DFT results

When RbAg2SnCl8 (P-1) is calculated with r2SCAN+rVV10, the unit cell volume (12 atoms) is 312.0 Å³.